{"formula": "LaRu₂ in contact with InP(110)", "xc": "r2SCAN", "interface energy [J/m²]": -1.64}
{"formula": "Zr₃Si₂ in contact with Si(001), with interfacial Sr", "xc": "r2SCAN", "interface energy [J/m²]": 0.77}
{"formula": "PdSi on 6H-SiC(000-1)", "xc": "r2SCAN", "interface energy [J/m²]": 1.48}
{"formula": "Lu3Si5 on Si(110), with segregated Pt", "xc": "r2SCAN", "interface energy [J/m²]": 0.04}